tetragonal GaAl$_{2}$PAs$_{2}$ in No. 119 was studied in PBE+D3(BJ), where its unit cell volume equals 264.5 Å³ and its number of formula units Z equals 2.

Within DFT-PBEsol, GaAl2As3 in P3m1 is found to have a volume of the conventional unit cell (12 atoms) of 275.8 Å³ and a volume per atom of 22.98 Å³.

Within DFT-r2SCAN, monoclinic Y$_{2}$CrN$_{4}$ in No. 11 is found to have a unit cell volume (Z = 2) of 186.6 Å³.

cubic Li$_{3}$Sc$_{5}$Pt$_{4}$Si$_{4}$ in No. 215 was studied in DFT-r2SCAN, where its cell volume V equals 244.6 Å³ and its number of formula units Z equals 1.

Ni was studied in DFT-PBEsol, where its volume of the conventional unit cell (4 atoms) equals 41.55 Å³.

Within rVV10, tetragonal KAu$_{2}$P$_{2}$ in No. 139 is found to have a cell volume (10 atoms) of 209.3 Å³.

Within r2SCAN+rVV10, monoclinic C$_{8}$H$_{5}$NO$_{5}$ in No. 14 is found to have a volume of the unit cell of 725.8 Å³, a number of atoms in the cell of 76 and a volume per atom of 9.550 Å³.

cubic BaZn$_{4}$Sn$_{12}$ in No. 204 was studied in DFT-r2SCAN, where its volume of the unit cell (34 atoms) equals 899.6 Å³ and its volume per atom equals 26.46 Å³.